DFT results

crystal; space group; method; result
niobium nickel selenide Nb₂NiSe₄; C2/m, monoclinic; r2SCAN meta-GGA; "energy above hull (E_hull) 67 meV per atom; energy of cohesion 4.77 eV/atom; N(EF) 0.47 per eV per atom; Sommerfeld parameter γ from the bare DOS at EF 7.77 mJ/(mol K²); crystallographic density Dx 6.90 g/cm3"
copper indium tin selenide CuInSnSe₄; I-4, tetragonal; r2SCAN+rVV10; "lattice vibrational entropy at 50 K 46.2 J/(mol K); lattice vibrational entropy at 100 K 114.1 J/(mol K); lattice vibrational entropy at 200 K 213.5 J/(mol K); lattice vibrational entropy at 298 K 278.6 J/(mol K); lattice vibrational entropy at 600 K 398.3 J/(mol K); lattice vibrational entropy at 1000 K 486.5 J/(mol K)"
hafnium cobalt silicide Hf₂CoSi₂; C2/m, monoclinic; PBEsol+DMFT; Sommerfeld parameter γ 8.690 mJ/(mol K²)
Ta₂VPd₈ intermetallic; C2/m, monoclinic; r2SCAN meta-GGA; "energy above hull (E_hull) 83 meV per atom; energy of cohesion 5.21 eV/atom; N(EF) 0.62 per eV per atom; Sommerfeld parameter γ from the bare DOS at EF 15.9 mJ/(mol K²); crystallographic density Dx 12.45 g/cm3; E_form (SOC) -0.352 eV/atom"